cesium lutetium selenide CsLu7Se11 (space group Cmce, #64) by r2SCAN+D4 => cell volume 4283 Å³, number of formula units Z 8
lanthanum gallium germanide LaGaGe (space group P6/mmm, #191) by r²SCAN => cell volume 142.0 Å³, number of formula units Z 2